formula & space group & theory & remark & result \\
\hline
Sb$_{2}$Te$_{3}$ & R$\bar{3}$m & HSE06+D3 & - & magnetic moment 0.00 μB/formula unit \\
Ti$_{2}$Cu$_{3}$ & I4/mmm & r2SCAN & - & total magnetic moment per formula unit 0.00 μB \\
CoGa2Se3 & P-3m1 & r2SCAN+rVV10 & - & magnetic moment per formula unit 0.7 μB \\
Li$_{2}$PdF$_{6}$ & Pnnm & r2SCAN+rVV10 & - & total spin moment 0.00 μB per formula unit \\
CoNi$_{2}$Si & Fm$\bar{3}$m & PBEsol & another spin order may be lower & magnetic moment 1.11 μB/formula unit \\
SrPd2Ga2 & P4/nmm & r2SCAN & - & magnetic moment 0.00 μB per formula unit \\
Pt$_{3}$Ni$_{5}$ & I$\bar{4}$m2 & LDA & another spin order may be lower & total spin moment 4.14 μB per formula unit \\
L12 Ni$_{3}$Fe & Pm$\bar{3}$m & AM05+SOC & - & total magnetic moment 4.70 μB/formula unit \\
Cd$_{2}$Co$_{12}$Si$_{7}$ & P$\bar{6}$ & PBE & another spin order may be lower & net magnetic moment 4.24 μB/formula unit \\
Fe$_{3}$CoPtNi & P4mm & PBEsol & another spin order may be lower & total magnetic moment 10.73 μB/formula unit \\
TiGaO$_{3}$ & R3c & r2SCAN & another spin order may be lower & total spin moment 1.0 μB/formula unit \\
KFeSe$_{3}$ & R$\bar{3}$m & PBEsol & - & magnetic moment per formula unit 0.24 μB \\
hexagonal Fe$_{2}$P & - & PBE & - & net magnetic moment 2.83 μB/formula unit \\
Cu$_{2}$CdIn$_{2}$Se$_{5}$ & C222$_{1}$ & r2SCAN & - & magnetic moment 0.00 μB per formula unit \\
HfCrNb$_{2}$C$_{4}$ & C2/m & r2SCAN & another spin order may be lower & magnetic moment 2.21 μB per formula unit \\
CoAu$_{3}$ & Pm$\bar{3}$m & MN15-L & not the ground state; doubtful: the run may have ended in a false, metastable or unconverged electronic or spin state & net magnetic moment 2.18 μB per formula unit \\
MnFe$_{6}$Pt$_{2}$Ni & P4mm & PBEsol & doubtful; another spin order may be lower & magnetic moment 15.16 μB per formula unit \\
VTe$_{2}$ & P$\bar{6}$m2 & HSEsol & other calculations of this phase find no net moment & net magnetic moment 1.00 μB per formula unit \\
Ba$_{2}$LuBiO$_{6}$ & R$\bar{3}$ & PBE & - & net moment 0.00 μB/formula unit \\
NaBrF$_{4}$ & I4/mcm & PBE & - & net magnetic moment 0.00 μB per formula unit \\
PbICl & Pnma & r2SCAN+rVV10 & - & net magnetic moment 0.00 μB per formula unit \\
CdCl2-type NiI$_{2}$ & - & r2SCAN+rVV10 & in its own antiferromagnetic order & total magnetic moment per formula unit 0.00 μB \\
Al6C5 & R-3c & HSE06 & - & net magnetic moment 0.00 μB per formula unit \\
Zr$_{4}$TiAg & P4/mmm & r2SCAN & - & net magnetic moment 0.00 μB/formula unit \\
HfF$_{3}$ & Pnma & r2SCAN & - & net moment per formula unit 0.00 μB \\
La$_{2}$RuVO$_{6}$ & P4/mmm & WC & doubtful; another spin order may be lower & magnetic moment 1.08 μB/formula unit \\
half-Heusler GdPdBi & - & r2SCAN & in its own antiferromagnetic order & total spin moment per formula unit 0.00 μB \\
La$_{3}$InGe & Fmmm & r2SCAN & - & total spin moment 0.54 μB/formula unit \\
Ba(IO$_{3}$)$_{2}$ & C2/c & r2SCAN & - & magnetic moment 0.00 μB/formula unit \\
Ti$_{13}$Mo$_{6}$N$_{21}$ & P$\bar{3}$1m & r2SCAN & - & net magnetic moment 0.00 μB/formula unit \\
Na$_{5}$LiBi$_{2}$ & P$\bar{4}$m2 & r2SCAN+rVV10 & - & total spin moment per formula unit 0.00 μB \\
HfMoO$_{4}$ & Cmmm & r2SCAN+rVV10 & the magnetic order is undecided & magnetic moment 2.00 μB/formula unit \\